Within PBEsol+SOC, Ni-site Co in CeNi$_{2}$Ge$_{2}$ (space group I4/mmm) (Co doping level: 25%) is found to have a density of states within about 0.4 eV of the Fermi level of 1.871 states/eV per atom, a net spin moment of the cell of 1.81 μB, a largest spin moment on one atom of 0.917 μB and a largest orbital moment on one atom, in size of 0.168 μB.

Within PBEsol, a neutral Co-on-Cu antisite in Co2AgCu (space group Cm) (36-atom cell) is found to have a density of states within about 0.4 eV of the Fermi level of 0.754 states/eV per atom, a spin polarisation near the Fermi level of -57.39 %, a net spin moment of the cell of 31.3 μB and a largest spin moment on one atom of 1.726 μB.

La$_{6}$TiNbBi$_{10}$ (space group P$\bar{3}$1m) (under biaxial strain of +1% in the (0001) plane) was studied in r2SCAN, where its density of states within about 0.4 eV of the Fermi level equals 0.525 states/eV per atom.

Rh-site Ta in NbRh (space group P4/mmm) (substitution level 1/16) was studied in HSEsol, where its density of states within about 0.4 eV of the Fermi level equals 0.551 states/eV per atom.

Within PBEsol, In substituting for Sn in Mn4SnSb3 (space group P-6m2) (1 in 4) is found to have a density of states within about 0.4 eV of the Fermi level of 0.753 states/eV per atom, a spin polarisation near the Fermi level of -29.34 %, a net spin moment of the cell of 44.7 μB and a largest spin moment on one atom of 2.964 μB.

Neutral antisite Ge on the Ta sublattice (6-fold site) in Ti$_{3}$Ta$_{3}$Ge$_{4}$ (space group C2) (30-atom supercell) was studied in r2SCAN+SOC, where its density of states within about 0.4 eV of the Fermi level equals 0.437 states/eV per atom.

Hf2Ti2BiSb (space group I4mm) was studied in r2SCAN, where its density of states within about 0.4 eV of the Fermi level equals 0.639 states/eV per atom.

A neutral copper-on-rhodium antisite defect (CuRh) (4-fold site) in CuRh5Sc2B2 (space group P4/mbm) (calculated in a cell of 40 atoms) was studied in PBEsol, where its density of states within about 0.4 eV of the Fermi level equals 0.470 states/eV per atom.

B6Co2HfTi (space group #38) (m/n superlattice, m = 1, n = 1) was studied in LDA, where its density of states within about 0.4 eV of the Fermi level equals 0.278 states/eV per atom.

Within r2SCAN+SOC, ZnSnSb2 (space group Cm) is found to have a density of states within about 0.4 eV of the Fermi level of 0.117 states/eV per atom.

Rh2ZnB (space group P21/m) was studied in PBEsol, where its density of states within about 0.4 eV of the Fermi level equals 0.380 states/eV per atom.

Within r2SCAN+SOC, Zr-site W in ZrTa$_{2}$Si$_{2}$ (space group P4/mbm) (substitution level 1/6) is found to have a density of states within about 0.4 eV of the Fermi level of 0.386 states/eV per atom.

Within PBEsol, Sr$_{8}$Sb$_{5}$Te (space group I$\bar{4}$) is found to have a density of states within about 0.4 eV of the Fermi level of 0.547 states/eV per atom.

A neutral missing Ag atom (site 2 of 2) in TiAg$_{3}$Zn$_{12}$ (space group P4/mmm) (32-atom supercell) was studied in PBEsol, where its density of states within about 0.4 eV of the Fermi level equals 0.340 states/eV per atom.

Within r2SCAN+rVV10+SOC, HfZrTi6Mn4 (space group I4/mmm) (at 20 GPa) (remark: doubtful: the average over energy may be far from the value at the Fermi level itself, and can even change the other way) is found to have a density of states within about 0.4 eV of the Fermi level of 1.009 states/eV per atom.

Within PBEsol, Zn-site In in Cu$_{2}$ZnSnSe$_{3}$Te (space group Cm) (substitution level 1/4) is found to have a density of states within about 0.4 eV of the Fermi level of 0.196 states/eV per atom.

ZrTiVSe6 (space group Cm) was studied in rVV10, where its density of states within about 0.4 eV of the Fermi level equals 0.492 states/eV per atom, its spin polarisation near the Fermi level equals 54.45 %, its shear modulus (Hill average) equals 11.19 GPa, its Young's modulus (Hill average) equals 30.35 GPa, its highest zone-centre vibration of the computed cell equals 263.4 cm⁻¹ and its largest spin moment on one atom equals 1.178 μB.

Within MGGAC, La$_{4}$Zn$_{4}$SiGe$_{3}$ (space group Imm2) is found to have a density of states within about 0.4 eV of the Fermi level of 0.561 states/eV per atom.

Within HSE06, NiMnCo2B2 (space group #42) is found to have a density of states within about 0.4 eV of the Fermi level of 0.148 states/eV per atom, a spin polarisation near the Fermi level of 49.90 %, a largest spin moment on one atom of 3.631 μB and an energy of mixing from CoNiB and CoMnB in the Fmmm structure of -142.7 meV/atom.

Nb-site Mo in NbRu$_{2}$Pt (space group P4/mmm) (substitution level 1/8) was studied in PBEsol, where its density of states within about 0.4 eV of the Fermi level equals 0.747 states/eV per atom.

MgCo2Zn3SnSi (space group P3m1) (1 + 1 superlattice) was studied in SCAN, where its density of states within about 0.4 eV of the Fermi level equals 0.397 states/eV per atom.

Within OFR2, Sn-site Sb in TaSnSe$_{2}$ (space group P$\bar{6}$m2) (substitution level 1/9) is found to have a density of states within about 0.4 eV of the Fermi level of 0.380 states/eV per atom.

Mn-site Ti in MoMnFeAl (space group P4mm) (substitution level 1/8) was studied in v2-sregTM, where its density of states within about 0.4 eV of the Fermi level equals 0.632 states/eV per atom.

MnGa2SbO8 (space group Cmmm) (at 20 GPa) was studied in r2SCAN, where its density of states within about 0.4 eV of the Fermi level equals 0.195 states/eV per atom, its spin polarisation near the Fermi level equals 78.61 % and its largest spin moment on one atom equals 2.233 μB.

Within HISS, Y$_{2}$Pt$_{2}$In$_{3}$ (space group C2/m) is found to have a density of states within about 0.4 eV of the Fermi level of 0.486 states/eV per atom.

ZrAg$_{5}$ (space group P4/mmm) was studied in r2SCAN, where its density of states within about 0.4 eV of the Fermi level equals 0.477 states/eV per atom.

Within PBEsol, Mg$_{4}$IrCu (space group P4/mmm) is found to have a density of states within about 0.4 eV of the Fermi level of 0.294 states/eV per atom.

Within PBEsol, MgZrCoIn (space group P4$_{2}$/mmc) is found to have a density of states within about 0.4 eV of the Fermi level of 0.728 states/eV per atom, a spin polarisation near the Fermi level of 8.80 %, a largest spin moment on one atom of 0.255 μB and an energy relative to the F-43m order of 139.0 meV/atom.

Within MS-B86bl, Mn$_{3}$Fe$_{3}$PdNi (space group Cmcm) is found to have a density of states within about 0.4 eV of the Fermi level of 0.731 states/eV per atom, a spin polarisation near the Fermi level of 34.80 % and a largest spin moment on one atom of 3.341 μB.

Neutral antisite Se on the Ge sublattice in Cu$_{2}$HgGeSe$_{2}$Te$_{2}$ (space group Fmm2) (32-atom supercell) was studied in PBEsol, where its density of states within about 0.4 eV of the Fermi level equals 0.205 states/eV per atom.

Within optPBE-vdW, In5GaN5As (space group Cm) is found to have a density of states within about 0.4 eV of the Fermi level of 0.072 states/eV per atom.

ScTiPbN (space group P$\bar{6}$m2) was studied in PBEsol, where its density of states within about 0.4 eV of the Fermi level equals 0.555 states/eV per atom, its shear modulus (Hill average) equals 74.83 GPa, its Young's modulus (Hill average) equals 186.9 GPa, its highest zone-centre vibration of the computed cell equals 533.0 cm⁻¹, its energy relative to the P-3m1 order with 0% unlike pairs equals 14.02 meV/atom and its Poisson's ratio (Hill average) equals 0.249.